DFT results

compound & space group & functional & remark & magnetization M [μB/atom] \\
\hline
Cd4MnTeSe4 & I-4 & r2SCAN+rVV10 & the magnetic order is undecided & 0.50 \\
NaSr2WO6 & P21/c & r²SCAN & - & 0.10 \\